{"formula": "monoclinic GaAl2PN2", "sg": "Cm, monoclinic", "xc": "PET-OMAD-S (machine-learned potential)", "unit cell volume (Z = 2) [Å³]": 160.6}
{"formula": "Hg3S2Se", "sg": "P63mc", "xc": "Stillinger-Weber (force field)", "cell volume V [Å³]": 312.9, "number of formula units Z": 2}
{"formula": "monoclinic LiMo2O4", "sg": "C2/m, monoclinic", "xc": "r²SCAN+rVV10", "cell volume [Å³]": 288.1, "number of atoms in the cell": 28}
{"formula": "Be6S5O", "sg": "P31m", "xc": "PET-MAD-S 1.6 (machine-learned potential)", "cell volume V [Å³]": 155.5, "number of formula units Z": 1}
{"formula": "hexagonal MnNb4S8", "sg": "P6_3/mmc, hexagonal", "xc": "r²SCAN", "cell volume (Z = 2) [Å³]": 487.5}
{"formula": "orthorhombic Sc2InN3", "sg": "Pmmm, orthorhombic", "xc": "HSE", "volume of the unit cell (Z = 2) [Å³]": 140.7}
{"formula": "orthorhombic CrFeNi2", "sg": "Pmmm, orthorhombic", "xc": "MEAM (force field)", "unit cell volume [Å³]": 45.76, "number of atoms in the cell": 4, "volume per atom [Å³]": 11.44}
{"formula": "orthorhombic barium carbonate", "sg": "Pnma, orthorhombic", "xc": "GGA-PBE", "volume of the conventional unit cell [Å³]": 326.0, "number of formula units Z": 4}
{"formula": "CaY4Pd2Bi", "sg": "I4/mcm", "xc": "r²SCAN", "unit cell volume (32 atoms) [Å³]": 844.2}
{"formula": "rhombohedral SrY2B2O7", "sg": "R32, rhombohedral", "xc": "GGA-PBEsol", "unit cell volume (hexagonal axes) [Å³]": 649.4, "number of formula units Z": 3, "volume per atom [Å³]": 18.04}
{"formula": "hexagonal RbKHgP", "sg": "P6_3mc, hexagonal", "xc": "HSE", "cell volume V [Å³]": 260.3, "number of formula units Z": 2, "volume per atom [Å³]": 32.54}
{"formula": "monoclinic Zr2SnO6", "sg": "Pc, monoclinic", "xc": "r²SCAN+rVV10", "volume of the unit cell [Å³]": 844.6, "number of atoms in the cell": 72, "volume per atom [Å³]": 11.73}
{"formula": "tetragonal BaCaRuO4", "sg": "I4mm, tetragonal", "xc": "GGA-PBE", "volume of the unit cell [Å³]": 199.4, "number of atoms in the cell": 14}
{"formula": "Sc7BBr12", "sg": "R-3", "xc": "r²SCAN+rVV10", "volume of the unit cell (hexagonal axes) [Å³]": 1505, "number of atoms in the cell": 60}
{"formula": "tetragonal SrMg2V2O8", "sg": "I4_1cd, tetragonal", "xc": "r²SCAN", "unit cell volume [Å³]": 1264, "number of atoms in the cell": 104, "volume per atom [Å³]": 12.15}
{"formula": "monoclinic ZnCdGe2P2As2", "sg": "C2, monoclinic", "xc": "r²SCAN", "unit cell volume [Å³]": 359.2, "number of formula units Z": 2}